First-principles data

formula; space group; functional; result
MnS; Fm-3m; PET-OMat-S (machine-learned potential); conventional cell volume (8 atoms) 123.0 Å³
PtCu2Be8Zn; P-4m2; r²SCAN; "volume of the conventional unit cell 112.0 Å³; number of atoms in the cell 12; volume per atom 9.330 Å³"
Ca3PbSe4; I4/mmm; r2SCAN+rVV10; "unit cell volume 427.4 Å³; number of atoms in the cell 16"
NaO3; P21; r2SCAN+rVV10; cell volume V (Z = 2) 100.6 Å³
Ga5AlP6; C222; GFN1-xTB (tight binding); "conventional cell volume 535.4 Å³; number of atoms in the cell 24"
CoPtAl6; P-6m2; PBEsol; cell volume (8 atoms) 119.1 Å³
Hf4TeSe3; C2; PET-MAD-S 1.6 (machine-learned potential); "volume of the conventional unit cell 327.0 Å³; number of formula units Z 2"
CuZn2GaS4; I-42m; PET-MAD-S 1.6+D3(BJ) (machine-learned potential); "volume of the unit cell 300.7 Å³; number of formula units Z 2"
NaLi2Tl3Cu2In2S10; C2; r²SCAN; "cell volume V (40 atoms) 937.2 Å³; volume per atom 23.43 Å³"
Mg5Ag6Pb; Immm; HSE06; "cell volume V 462.1 Å³; number of formula units Z 2; volume per atom 19.26 Å³"
B2 CoFe; Pm-3m; EAM (force field); unit cell volume (2 atoms) 22.75 Å³
CsCl-type CsH; -; r²SCAN; volume of the conventional unit cell (2 atoms) 55.50 Å³
WMo3; P4/nmm; N12; "unit cell volume 124.3 Å³; number of atoms in the cell 8"
Hf9Nb3Re2; P6_3/mmc; r²SCAN; "unit cell volume 576.8 Å³; number of formula units Z 2"
CsF3; R-3m; WC; "unit cell volume (hexagonal axes) 229.8 Å³; number of atoms in the cell 12"
Pb2ZrTiO6; P4mm; r²SCAN; "conventional cell volume 137.8 Å³; number of atoms in the cell 10"
B2 HfRu; -; r²SCAN; volume of the conventional unit cell (Z = 1) 33.54 Å³
Ba2HfO4; Pbam; r2SCAN-L; cell volume (Z = 2) 234.0 Å³
Pb3TiO4; Pm; r2SCAN+U+rVV10; volume of the conventional unit cell (Z = 9) 1212 Å³
MoPd5Cu4; P4/mmm; r²SCAN; cell volume V (Z = 1) 135.9 Å³
EuRu4P12; Im-3; r²SCAN; conventional cell volume (Z = 2) 525.2 Å³
MgNi2In; P6_3/mmc; PBEsol; "conventional cell volume 118.8 Å³; number of formula units Z 2; volume per atom 14.85 Å³"
LiSeSbS; Pm; PET-OMat-S (machine-learned potential); "unit-cell volume 95.42 Å³; number of atoms in the cell 4"
rock-salt NaF; Fm-3m; r2SCAN+D3(BJ)-ATM; "unit-cell volume (Z = 4) 95.58 Å³; volume per atom 11.95 Å³"